Calculated properties

HP1-SiS₂ / rVV10 / ΔE_f: -0.8 eV atom⁻¹; vs observed: SiS2 (Ibam): formation enthalpy = -250.6 kJ/mol (298 K)
V₂Bi₂O₇ [Cc] / r²SCAN+U / net spin moment: 0.2 μB per atom
ScY₃O₆ [Ia3̄], missing Y atom / r²SCAN with HSE06 band edges / zero-phonon line energy E_ZPL for capture of an electron by the defect with charge -2: 3.40 eV / lattice relaxation energy for electron capture by the -2 charge state: 1.19 eV / average phonon energy ⟨ħω⟩ for electron trapping at a defect of charge -2: 50 meV / lower-bound estimate of the Huang–Rhys parameter S for electron trapping in charge state -2: 23.7 / classical electron capture barrier for charge state -2: 1.03 eV / vertical emission energy for radiative electron capture by the -2 state: 2.21 eV
AlBe₂CuTe₄ [I4̄2m] / r²SCAN+rVV10 / net spin moment: 0.0 μB per atom